Na2NpTeO7 (Ama2) / r2SCAN meta-GGA / energy above the convex hull 0.0 meV/atom / E_coh 4.76 eV per atom / density 5.93 g/cm³ / energy of formation including the spin-orbit interaction -2.160 eV per atom
C13H17ClN4O3 (P-1, triclinic) / HSE06 hybrid DFT / calculated minimum direct energy gap 3.25 eV / calculated band gap with SOC 3.23 eV
intermetallic TiIrBi (F-43m, cubic) / r2SCAN meta-GGA / energy above the convex hull 77 meV/atom / E_coh 5.26 eV per atom / density 12.12 g/cm³ / energy of formation including the spin-orbit interaction -0.496 eV per atom
CaAgSbTe3 (P21/m) / r2SCAN+rVV10 / stiffness coefficient c46 0.3 GPa
zinc orthostannate (P4122, tetragonal), O_{i} defect / r2SCAN with HSE06 band edges (remark: further charges may be stable) / (+/0) level relative to the valence band maximum 1.09 eV / (+/0) level's depth below the conduction band minimum 2.17 eV / (0/2−) level relative to the valence band maximum 3.01 eV / (0/2−) level's depth below the conduction band minimum 0.25 eV
NiYSe (Amm2) / r2SCAN meta-GGA / density of electronic states g(E) within roughly 0.4 eV on either side of the Fermi level 0.464 states/eV per atom / maximum phonon frequency at Γ (simulation cell) 273.1 cm-1
Ga5N2PSbAs (Cm) / PET-MAD-S 1.6 (machine-learned potential) / lowest zone-center optical phonon frequency (negative if imaginary) 64.48 cm-1
YBi(PO4)2 (I-4m2), N on O's site, site 8i at 0.17 0 0.66, in the growth that favours it most / r2SCAN with HSE06 band edges / formation energy (charge +1, Fermi level at VBM) 1.92 eV / formation energy (charge 0, Fermi level at VBM) 2.93 eV / formation energy (charge -1, Fermi level at VBM) 4.76 eV
tellurium disulfide (R-3m, rhombohedral) / derived from diffusion Monte Carlo on cohesion (with LDA's fixed nodes) and from the RPA on formation and cohesion (on r2SCAN's orbitals) / RPA underestimation of the cohesive energy 0.07 eV per atom
strontium antimonide (Sr2Sb) (I4/mmm, tetragonal), (101) face, terminated by half a layer of Sr, with Sr and Sb beneath / r2SCAN+rVV10 / surface formation energy 0.61 J/m2
β-gallium(III) oxide (C2/m, monoclinic), nearest-neighbor Be_{Ga}–N_{O} pair / r2SCAN meta-GGA (remark: Be_Ga–N_O(+1) is lower with its parts further apart) / E_bind (energy cost of separating the pair) for (Be_{Ga}-N_{O})• from Be_{Ga}′ + N_{O}•• 1.18 eV
bixbyite indium(III) oxide / PBE+D3 / static dielectric constant κ 11.6